Task: estimate the r²SCAN+rVV10 result for Bi3GaS6(110) surface (space group Cmc21, #36) (S termination above Bi, S and S).
Answer: outward displacement of the outermost S atoms relative to the slab centre 0.11 angstrom

Task: estimate the r2SCAN result for Ti8NiBi2 (space group C2/m).
Answer: density of states at the Fermi level with spin-orbit coupling 0.79 per eV per atom

Q: What does r2SCAN give for Cs3RbRe2O8 (space group C2/m, #12)?
A: The mean atomic volume is 22.6 Å^3/atom.

Task: estimate the PBEsol result for AuZn (space group P4/nmm, #129).
Answer: mean density of states in a window of roughly ±0.4 eV centred on E_F 0.313 states/eV per atom

Q: What does r2SCAN give for Sr2PdPtIn4 (space group Amm2)?
A: The elastic tensor component C44 is 26.3 GPa, the elastic tensor component C55 is 25.7 GPa and the elastic tensor component C66 is 52.0 GPa.

Task: estimate the r²SCAN+rVV10 shifted to the HSE06 gap result for TlAgPb2Cl6 (space group R3, #146).
Answer: refractive index perpendicular to the c axis at 589 nm 2.11 and n_c(589 nm) 2.07

Q: What does r2SCAN give for La4Au3In (space group Pmm2, #25)?
A: The ΔH_f is -0.79 eV atom⁻¹.

Q: What does HSE06 give for BaTi6O12 (space group P-1)?
A: The largest unsigned sphere-projected magnetic moment among titanium sites is 0.58 μB.